Computed values

Within r2SCAN meta-GGA, D022 VAl3 (uniaxially strained by -2.4% along [110], zero transverse strain) is found to have a wavenumber of the lowest-lying optical phonon at the Brillouin zone centre (negative if imaginary) of 234.6 cm^-1.